Calculated properties

| Formula | Space group | Functional | RPA correction to the formation energy [eV/atom] |
|---|---|---|---|
| Li8N2Se | I41md | derived from r²SCAN and from the RPA on formation and cohesion (on PBE's orbitals) | 0.01 |
| cubic CeN (cerium mononitride) | Fm-3m, No. 225 | derived from PBEsol and from the RPA on formation and cohesion (on PBE's orbitals) | -0.09 |